Task: estimate the r2SCAN meta-GGA result for ordered Ta₀.₅Nb₀.₅Pd (Pmmm).
Answer: L* 84, redness (a*) -1, b* (CIELAB color) 13 and C* (CIELAB color) 13

Task: estimate the WC result for ordered Ta₀.₅Nb₀.₅SiAs (P4mm).
Answer: atomic volume 15.9 A^3/atom

Q: What does r2SCAN meta-GGA give for PdGa₈ (I4/mmm)?
A: The Pd–Ga nearest-neighbor distance is 2.70 angstrom and the shortest Ga–Ga distance is 2.71 angstrom.

Task: estimate the DD-RSH-CAM result for Mg at the Y position in Y₄N₂S₃ (Pnnm) (4g site at (0.21, 0.44, 0)) (remark: further charges may be stable).
Answer: ε(−1/+2) − Ev 1.35 eV and Ec − ε(−1/+2) 1.19 eV

Q: What does r2SCAN meta-GGA give for Sc₄NiRh₃ (P4/mmm)?
A: The bulk elastic modulus is 141 GPa.

Q: What does r2SCAN meta-GGA give for Li3Ba2TaN4 (C2/c)?
A: The computed lowest direct bandgap including spin-orbit interaction is 2.93 eV.

Q: What does r2SCAN meta-GGA give for Mg₅Rh₆Te (Cmmm)?
A: The absorption cross section per unit volume of a small sphere in water from 400 to 700 nm is 19 μm²/μm³ and the absorption cross section per unit volume of a small sphere in water from 700 to 1350 nm is 5.6 μm²/μm³.

Q: What does r2SCAN meta-GGA give for WFe₁₅ (Pm3̄m)?
A: The atomic volume is 11.8 A^3/atom.

Q: What does r2SCAN meta-GGA give for NaIn(PO₄)F (C2/c)?
A: The ⟨q_Bader⟩(Na) is 0.90 e, the ⟨q_Bader⟩(In) is 2.15 e, the ⟨q_Bader⟩(P) is 3.88 e, the ⟨q_Bader⟩(O) is -1.54 e and the ⟨q_Bader⟩(F) is -0.78 e.

Q: What does r2SCAN+rVV10 give for R32 Ni3S2(10-11) on Amm2 BaTiO3(100)?
A: The closest atomic contact across the interface is 2.03 angstrom and the interfacial dipole shift is 0.12 eV.

Task: estimate the r2SCAN meta-GGA result for Ta₂ReGe (P4/nmm).
Answer: atomic volume 16.3 A^3/atom

Task: estimate the r2SCAN+rVV10 result for a neutral Sb vacancy in Ba3Sb2O (Pbam) (site 4h at 0.11 0.98 0.5, Sb-rich).
Answer: ΔEf 1.79 eV

Q: What does r2SCAN+rVV10 with HSE06 band edges give for N at the O position in WOBr₄ (tungsten(VI) oxytetrabromide) (I4) (remark: further charges may be stable)?
A: The ZPL of the conduction-band-to-defect transition (initial charge state 0) is 1.00 eV, the reorganisation energy λ for electron capture by a centre of charge 0 is 0.61 eV, the mean energy of the phonons coupled to electron capture by a center of charge 0 is 23 meV, the Huang–Rhys factor (lower bound) for electron capture in the 0 charge state is 26.5 and the classical energy barrier to non-radiative electron capture by the defect in charge state 0 is 0.06 eV.

Q: What does GW (G0W0 from r2SCAN) give for RbDyZnTe₃ (Cmcm) (remark: 4f levels left out)?
A: The computed band-gap energy is 2.69 eV.

Task: estimate the r2SCAN+U result for Rb₄NaPu₃O₈ (C2/m).
Answer: saturation magnetization 0.53 T

Q: What does r2SCAN meta-GGA give for ZrTa₅Mo₆ (Immm)?
A: The plasma frequency ωp is 6.97 eV, the RMS Fermi velocity is 6.10 ×10⁵ m/s, the ρ·λ is 7.01 ×10⁻¹⁶ Ω m², the lowest Drude plasma frequency is 6.31 eV, the Drude plasma energy (maximum over directions) is 7.74 eV and the ρ0λ along the best axis is 5.90 ×10⁻¹⁶ Ω m².

Q: What does r2SCAN meta-GGA give for NdCuIn (P6̄2m)?
A: The 5d orbital population per Nd atom (occupied states) is 2.3, the EF-referenced center of mass of the occupied Nd 5d partial DOS is -1.97 eV, the 3d orbital population per Cu atom (occupied states) is 9.7, the EF-referenced center of mass of the occupied Cu 3d partial DOS is -3.16 eV, the 5s orbital population per In atom (occupied states) is 1.2 and the EF-referenced center of mass of the occupied In 5s partial DOS is -5.68 eV.

Task: estimate the PET-MAD-S 1.6 (machine-learned potential) result for Ga at the As position in luzonite Cu₃AsS₄ (substituted fraction x = 1/5).
Answer: energy of substitution -1.93 eV

Q: What does rigid-ion Morse (force field) give for ilmenite-type ZnGeO3 (R-3) (+0.75% shear strain between [0001] and [1-100])?
A: The strain energy per atom is 0.097 meV atom⁻¹ and the tangential stress is 0.420 GPa.

Task: estimate the r2SCAN+rVV10 result for the 193Ir Mössbauer resonance in Sr₂FeIr (R3m).
Answer: Ir Mössbauer shift δ (w.r.t. Ir metal) 2.36 mm/s

Q: What does r2SCAN+rVV10 give for a CuMgGaTe₃(010) slab (Cm)?
A: The surface ionisation energy is 5.08 eV.

Q: What does r2SCAN meta-GGA give for Sc₇Ge₂Te₂ (Imm2)?
A: The magnetization M is 0.00 μB/atom.

Q: What does r2SCAN meta-GGA give for Sr₂LaPaO₆ (P2₁/c)?
A: The electron effective mass along a direction 17° from [100] is 15 m_0 and the electron effective mass at 17° from c* is 41 m_0.

Q: What does EAM (force field) give for Fe₃Co₄Ni₅ (Pmm2)?
A: The polycrystalline shear modulus in the Voigt-Reuss-Hill approximation is 61.42 GPa, the E_Hill is 163.4 GPa, the Poisson's ratio (Voigt–Reuss–Hill average) is 0.330, the longitudinal sound velocity vl (polycrystalline) is 5.294 km/s, the transverse sound velocity vt of the polycrystalline aggregate is 2.667 km/s and the Debye temperature from elastic wave velocities is 398.4 K.

Q: What does r2SCAN+rVV10 give for antifluorite diiridium phosphide (110) on a double perovskite tricalcium tungstate (010) substrate?
A: The closest atomic contact across the interface is 1.98 angstrom and the interfacial dipole shift is 1.09 eV.

Task: estimate the DFT (PBEsol) result for LiAg2NbSe4 (P-42m).
Answer: orientationally averaged electronic relative permittivity εr,∞ 5.114 and mean long-wavelength refractive index 2.261

Task: estimate the r2SCAN meta-GGA result for Sc₅Ru₆Sn (Cmmm).
Answer: D(EF) 0.73 per eV per atom

Q: What does r2SCAN+rVV10 with HSE06 band edges give for Al at the Ge position in La₃CuGeSe₇ (P6₃) (optimal growth conditions for forming the defect)?
A: The energy of defect formation with the Fermi level at the gap centre is -0.53 eV.

Task: estimate the r2SCAN meta-GGA result for Sc₂Pt₃Zn₂ (C2/m).
Answer: elastic tensor component C46 -3.5 GPa

Task: estimate the DFT (PBEsol) result for Y5AuSe4 (I4/m).
Answer: bulk elastic modulus 82 GPa

Task: estimate the HSE06 hybrid DFT result for Li₅FeBr₈ (Cmmm).
Answer: largest absolute integrated magnetization in any Fe atomic sphere 4.08 μ_B and largest absolute integrated magnetization in any Br atomic sphere 0.10 μ_B

Q: What does r2SCAN meta-GGA give for Hf₅Ge₃ (P6₃/mcm)?
A: The formation energy from the elements is -0.75 eV per atom.